We ran r²SCAN on FeZn15 (space group P-6m2) and found that its unit cell volume (16 atoms) is 221.4 Å³.
We ran r²SCAN on Rh5Cu3 (space group Cmmm) and found that its unit cell volume (16 atoms) is 208.9 Å³ and its volume per atom is 13.06 Å³.
When ZrCo3Ge2 (space group C2/m) is calculated with r²SCAN, the unit cell volume is 499.3 Å³, the number of formula units Z is 6 and the volume per atom is 13.87 Å³.
When Ba2Y2Zn3Ag5 (space group P1) is calculated with GGA-PBEsol, the unit cell volume (Z = 1) is 281.7 Å³.
When Pb3C2Ge (space group P3m1) is calculated with MACE-MPA-0 (machine-learned potential), the unit cell volume is 135.4 Å³ and the number of atoms in the cell is 6.
We ran GGA-PBEsol on Ca2H2O2ClBr (space group P3m1) and found that its unit cell volume (8 atoms) is 129.0 Å³ and its volume per atom is 16.13 Å³.
We ran GGA-PBE on BaTm2O4 (space group Fd-3m) and found that its unit cell volume (56 atoms) is 962.1 Å³ and its volume per atom is 17.18 Å³.
We ran HSE on Ca3FeO4 (space group R-3m) and found that its unit cell volume (hexagonal axes, Z = 3) is 305.0 Å³ and its volume per atom is 12.71 Å³.
We ran CHGNet 0.3.0 (machine-learned potential) on L12 Pt3Pb and found that its unit cell volume (Z = 1) is 70.59 Å³ and its volume per atom is 17.65 Å³.
When Sc4FeCo3 (space group P4/mmm) is calculated with SevenNet-l3i5 (machine-learned potential), the unit cell volume (8 atoms) is 120.8 Å³.
When HfSiC2 (space group P3m1) is calculated with GGA-PBEsol, the unit cell volume is 104.4 Å³ and the number of atoms in the cell is 8.
We ran GGA-PBEsol on In2AlNSb2 (space group I-4m2) and found that its unit cell volume (12 atoms) is 303.2 Å³.
When Pd2AuSn (space group P4/mmm) is calculated with HSE (remark: doubtful: it relaxed to a cell whose proportions differ from the given one's by over 8%), the unit cell volume is 67.22 Å³, the number of formula units Z is 1 and the volume per atom is 16.81 Å³.
We ran r²SCAN on Cd2HgS3 (space group Imm2) and found that its unit cell volume is 308.7 Å³ and its number of atoms in the cell is 12.
We ran GFN1-xTB (tight binding) on Ga4PAs2Sb (space group P3m1) and found that its unit cell volume is 198.5 Å³ and its number of formula units Z is 1.
We ran GGA-PBEsol on Nb2Ru3Sn2 (space group R3m) and found that its unit cell volume (hexagonal axes) is 360.6 Å³, its number of atoms in the cell is 21 and its volume per atom is 17.17 Å³.
We ran r²SCAN on LaEr2Ga (space group P4/mmm) and found that its unit cell volume (4 atoms) is 114.1 Å³.
We ran OFR2 on C40 TaSi2 (space group P6422) and found that its unit cell volume is 129.1 Å³ and its number of atoms in the cell is 9.
When Ga5P2AsSb2 (space group I-4m2) is calculated with PET-MAD-S 1.6 (machine-learned potential), the unit cell volume (20 atoms) is 480.3 Å³ and the volume per atom is 24.02 Å³.
When ZrPt2S2Se4 (space group P3m1) is calculated with HSE06+D3(BJ), the unit cell volume (9 atoms) is 180.0 Å³ and the volume per atom is 20.00 Å³.
When RuSb2 (space group Pa-3) is calculated with r²SCAN, the unit cell volume (Z = 4) is 267.7 Å³.
We ran vdW-DF2 on Cs4AuBr3 (space group Cmmm) and found that its unit cell volume is 791.7 Å³ and its number of formula units Z is 2.
We ran LAK on RhCuAl2 (space group P63mc) and found that its unit cell volume is 117.5 Å³, its number of formula units Z is 2 and its volume per atom is 14.69 Å³.
We ran r²SCAN on Al3BO6 (space group P31m) and found that its unit cell volume (10 atoms) is 92.60 Å³ and its volume per atom is 9.260 Å³.